When K3TaS4 (I-43m) is calculated with r²SCAN, the conventional cell volume (Z = 2) is 466.7 Å³.
We ran r²SCAN+rVV10 on Cs2KCmI6 (Fm-3m) and found that its conventional cell volume (40 atoms) is 2009 Å³.
When CdHg2Te3 (C222) is calculated with MACE-MPA-0 (machine-learned potential), the conventional cell volume (24 atoms) is 886.3 Å³ and the volume per atom is 36.93 Å³.
We ran r²SCAN on HfZr2C (R-3m) and found that its conventional cell volume (hexagonal axes, 48 atoms) is 879.8 Å³.
We ran r²SCAN on WCo7 (P-6m2) and found that its conventional cell volume (8 atoms) is 88.64 Å³.
When HgZnTe2 (R3m) is calculated with Stillinger-Weber (force field), the conventional cell volume (hexagonal axes) is 370.6 Å³ and the number of formula units Z is 3.
We ran r²SCAN on GeNb2O7 (C2/c) and found that its conventional cell volume (40 atoms) is 442.4 Å³.
When CdGa2O4 (Pnma) is calculated with r²SCAN, the conventional cell volume (Z = 4) is 286.2 Å³ and the volume per atom is 10.22 Å³.
When C8H8NO9Pr (P-1) is calculated with r²SCAN+rVV10, the conventional cell volume (54 atoms) is 509.2 Å³.
When In2Ga2As3P (Cm) is calculated with SevenNet-l3i5 (machine-learned potential), the conventional cell volume is 414.9 Å³ and the number of formula units Z is 2.
We ran r²SCAN on Nb3MoC4 (Pm-3m) and found that its conventional cell volume is 88.16 Å³, its number of atoms in the cell is 8 and its volume per atom is 11.02 Å³.
We ran rev-vdW-DF2 on Cd4S2SeTe (Pm) (remark: doubtful: it relaxed to a cell whose proportions differ from the given one's by over 8%) and found that its conventional cell volume (8 atoms) is 194.2 Å³.
When SrHSCl (P63mc) is calculated with HSE, the conventional cell volume (Z = 2) is 233.4 Å³ and the volume per atom is 29.18 Å³.
When RbAgTa2O6 (R3m) is calculated with r²SCAN, the conventional cell volume (hexagonal axes) is 383.7 Å³ and the number of atoms in the cell is 30.
When 1T-NbSe2 is calculated with rVV10, the conventional cell volume (Z = 1) is 68.06 Å³.
When ZnBe3Te4 (P-4m2) is calculated with r²SCAN, the conventional cell volume (Z = 1) is 192.5 Å³ and the volume per atom is 24.06 Å³.
When BeCd5O6 (P3m1) is calculated with GGA-PBEsol, the conventional cell volume (12 atoms) is 176.7 Å³.
When Ba2La2Sb3 (I213) is calculated with r²SCAN, the conventional cell volume (28 atoms) is 1024 Å³.
We ran r²SCAN on Li2Be3Ge (R-3m) and found that its conventional cell volume (hexagonal axes) is 208.4 Å³ and its number of atoms in the cell is 18.
When Ca2RhPdZn (Imm2) is calculated with r²SCAN, the conventional cell volume is 206.0 Å³ and the number of atoms in the cell is 10.
When NbPdGe (P63/mmc) is calculated with r²SCAN, the conventional cell volume (Z = 2) is 95.03 Å³ and the volume per atom is 15.84 Å³.
We ran r²SCAN on TmNiIn (P-62m) and found that its conventional cell volume is 173.0 Å³ and its number of formula units Z is 3.
We ran r²SCAN+D3(BJ) on O (P42/mnm) (remark: doubtful: two programs disagree under rVV10) and found that its conventional cell volume is 71.86 Å³ and its number of atoms in the cell is 4.
When NaSrAs (P-62m) is calculated with HSE, the conventional cell volume is 243.8 Å³, the number of formula units Z is 3 and the volume per atom is 27.09 Å³.
We ran LDA on InGa2AlSb4 (Amm2) and found that its conventional cell volume is 470.1 Å³ and its number of formula units Z is 2.
When CrAs (I41md) is calculated with SevenNet-0 (machine-learned potential), the conventional cell volume is 128.6 Å³ and the number of atoms in the cell is 8.
We ran r²SCAN+D3(BJ) on AlSe (P63mc) and found that its conventional cell volume (Z = 8) is 398.0 Å³ and its volume per atom is 24.87 Å³.
When ZrNCl (P4/nmm) is calculated with r²SCAN, the conventional cell volume (6 atoms) is 106.8 Å³.
We ran LAK on NbMo3 (Immm) and found that its conventional cell volume (Z = 2) is 135.2 Å³.
We ran r²SCAN on Ni3Hg2S2 (R-3m) and found that its conventional cell volume (hexagonal axes) is 348.4 Å³ and its number of atoms in the cell is 21.
When double perovskite Sr2CrSbO6 (I4/m) is calculated with r²SCAN+U, the conventional cell volume (Z = 2) is 244.8 Å³.
When InGa4N5 (I-4m2) is calculated with PET-OMat-S (machine-learned potential), the conventional cell volume (20 atoms) is 251.0 Å³ and the volume per atom is 12.55 Å³.